DFT results

We ran r2SCAN on HfZnGa6 [P4/mmm] and found that its Fermi-level DOS including spin-orbit effects is 0.37 per eV per atom.
We ran PBEsol with spin–orbit coupling on C2 Nb1 Ta1 [P4/mmm, no. 123] and found that its plasma frequency along the a axis is 7.7 eV and its c-axis plasma frequency is 7.8 eV.
We ran rev-vdW-DF2 on Ag1 As1 Sr1 [P6_3/mmc, no. 194] and found that its magnetization M is 0.00 μ_B/atom.
We ran r2SCAN on half-Heusler ZrRhSb and found that its electronic contribution to the dielectric constant is 15.1, its vibrational part of the static dielectric constant is 6.59, its index of refraction (n) is 3.88, its linear birefringence is 0.000, its below-gap reflectance is 0.349 and its electronic polarizability is 12.3 Å³ per formula unit.
When S1 Sn1 Te1 [I2_12_12_1, no. 24] (-1% uniaxial strain along [100]) is calculated with SevenNet-l3i5+D3(BJ) (machine-learned potential) (remark: doubtful: it relaxed to a cell whose proportions differ from the given one's by over 8%; without LO-TO splitting), the highest phonon wavenumber at q = 0 (without LO–TO splitting) is 294 cm⁻¹.
When Co1 Fe1 Pd6 [P4/mmm, no. 123] (-2.25% biaxial strain in the (001) plane) is calculated with rVV10, the magnetization M is 0.89 μ_B/atom.
When Cu2PdSe3 [C2/m] is calculated with r2SCAN, the spectral reflectance R(λ) at 450 nm is 40 %, the spectral reflectance R(λ) at 550 nm is 45 %, the spectral reflectance R(λ) at 633 nm is 57 % and the spectral reflectance R(λ) at 650 nm is 57 %.
We ran r2SCAN+rVV10 with HSE06 band edges on the point defect C(Te) in α-germanium telluride [R3m, no. 160] (in the growth that favours it most) (remark: further charges may be stable) and found that its formation energy at the VBM for charge state 0 is 3.65 eV, its formation energy at the VBM for charge state -1 is 3.65 eV and its formation energy at the VBM for charge state -2 is 3.66 eV.
When BaZn3Ga2 [C2/m] is calculated with r2SCAN, the formation energy from the elements is -0.26 eV per atom.
When C11H11BF2O3S [P-1] is calculated with r2SCAN+rVV10, the E_hull is 169 meV/atom, the cohesive energy Ec is 5.04 eV per atom and the volumetric mass density is 1.61 g/cm³.
When VMn3Pd12 [P4/mmm] is calculated with SevenNet-0 (machine-learned potential), the C44 is 64.87 GPa, the Poisson's ratio (Hill) is 0.337, the longitudinal sound velocity vl (polycrystalline) is 4.088 km s⁻¹, the transverse elastic wave velocity in the polycrystal is 2.028 km s⁻¹ and the θD from elastic constants is 273.7 K.
When B1 Be2 F2 O3 Tl1 [R32, no. 155] is calculated with r2SCAN, the ab-plane effective electron mass is 0.75 m₀ and the electron effective mass me* along the c direction is 0.39 m₀.
When Mo1 O6 Sr2 Zn1 [P2_1/c, no. 14] is calculated with r2SCAN, the E_hull is 2 meV/atom, the cohesive energy Ec is 5.37 eV per atom and the volumetric mass density is 5.78 g/cm³.
We ran r2SCAN+D3(BJ) on an isolated sheet of F1 Ga1 S1 [P3m1, no. 156] (2 layers) (remark: doubtful) and found that its cleaving energy is 0.78 J/m2.
When Mg1 S6 V2 [C2/m, no. 12] is calculated with r2SCAN, the volumetric mass density is 2.549 g/cm³, the mean distance to the closest neighbouring atom is 2.193 angstrom, the lattice parameter a is 11.80 angstrom, the b lattice parameter is 4.194 angstrom, the c-axis lattice parameter is 8.520 angstrom and the conventional-cell β is 100.2 degrees.
We ran MS2 on C2 Si1 Zr1 [Pmm2, no. 25] (remark: doubtful) and found that its avg. Fermi velocity vF is 5.655 10⁵ m/s.
When F2 H5 N1 [Pmna, no. 53] is calculated with r2SCAN+rVV10, the bulk-to-shear modulus ratio is 2.56, the longitudinal speed of sound is 5.25 km s⁻¹, the transverse wave speed cT is 2.66 km s⁻¹, the mean sound speed is 2.98 km s⁻¹, the ΘD is 456 K and the κL,min is 1.6 W/mK.
We ran r2SCAN+rVV10 with HSE06 band edges on the Al3Sc(111)/BeAl2O4(100) interface and found that its n-type SBH is 3.46 eV.
When Ir7 Mg4 P6 [Im-3m, no. 229] is calculated with r2SCAN, the Ir 5d PDOS at EF (states/eV/Ir atom) is 0.29 and the P 3p PDOS at EF (states/eV/P atom) is 0.15.
When amorphous silver-silicon-tellurium (19 at.% Ag, 7 at.% Si and 74 at.% Te) is calculated with r2SCAN with HSE06's shift (remark: a learned potential made the glass), the refractive index n at λ = 1550 nm is 4.715.
We ran r2SCAN on Mg2 O5 Te1 [C2/c, no. 15] (at 600 K) and found that its percentage ratio of third-order to harmonic forces under classical thermal sampling is 19, its % of heat-carrying phonon scattering from 4ph processes is 10 and its percentage of κ_lat carried by phonon coherences is 15.
When the point defect Zn(i) in spinel zinc indate is calculated with HSE06 (remark: further charges may be stable), the transition level ε(2+/+) measured from the VBM is 2.84 eV, the transition level ε(2+/+) measured down from the CBM is 0.11 eV, the transition level ε(+/0) measured from the VBM is 2.92 eV and the transition level ε(+/0) measured down from the CBM is 0.03 eV.
When the point defect Ni(Ru) (site 4 of 6) in Mo1 Ru5 [P-6m2, no. 187] (3.33% Ni) is calculated with HSE06, the D(E) averaged from about 0.4 eV below to about 0.4 eV above EF is 0.711 states/eV per atom.
We ran r2SCAN with HSE06 band edges on the point defect H(i) in Ba2 Bi2 O7 [Imma, no. 74] (in equilibrium with the phases into which the crystal would decompose) and found that its formation energy at the VBM for charge state +1 is -1.23 eV.
When holes in the valence band of Ba2 Ca2 P2 S1 [I4/mmm, no. 139] is calculated with r2SCAN with spin–orbit coupling (remark: The undoped crystal's own electrons and holes change the coefficient by 10 μV/K or more up to 10¹⁹ per cm³ at 900 K, and the second set's often at heavier doping and lower temperature too. Those values hang on the gap, and on giving electrons and holes the same relaxation time. r2SCAN usually makes a gap too narrow. HSE06 gives these bands a gap of 1.13 eV), the Seebeck coefficient (1e+18 cm⁻³ doping, 300 K) is 559 μV/K, the Seebeck coefficient (1e+19 cm⁻³ doping, 300 K) is 361 μV/K, the Seebeck coefficient (1e+20 cm⁻³ doping, 300 K) is 168 μV/K and the Seebeck coefficient (1e+21 cm⁻³ doping, 300 K) is 46 μV/K.
We ran r2SCAN shifted to the HSE06 gap on Ca6 O8 Pd1 [Fm-3m, no. 225] and found that its static refractive index n(0) is 1.96, its electronic contribution to the dielectric constant is 3.85, its n at 589 nm is 2.03, its Abbe no. is 20, its absorption threshold for vertical transitions at α = 1 μm⁻¹ is 3.78 eV and its calculated absorption edge offset above Eg is 0.51 eV.
We ran r2SCAN on Cu2 Sc1 Zr2 [P4/mbm, no. 127] and found that its average QTAIM charge of Sc is 1.21 e, its average QTAIM charge of Zr is 1.07 e and its average QTAIM charge of Cu is -1.68 e.
We ran HSE06 on Cs2HgSnS4 [C2] and found that its average volume per atom is 33.3 Å3/atom.
We ran r2SCAN on In3 La3 Rh2 [C2/m, no. 12] and found that its room-temperature resistivity is 69.0 uOhm cm.
When Z phase (CrNbN) is calculated with r2SCAN, the spectral reflectance R(λ) at 450 nm is 53 %, the spectral reflectance R(λ) at 550 nm is 51 %, the spectral reflectance R(λ) at 633 nm is 48 % and the spectral reflectance R(λ) at 650 nm is 48 %.
When Cd1 K1 N3 O6 [R3, no. 146] is calculated with r2SCAN, the formation energy from the elements is -0.71 eV per atom.
We ran r2SCAN+rVV10 with HSE06 band edges on a film of SiGe(110) on rhombohedral LaAlO3(10-14) and found that its valence band offset of SiGe with respect to LaAlO3 is 4.91 eV and its conduction band offset of SiGe with respect to LaAlO3 is 0.67 eV.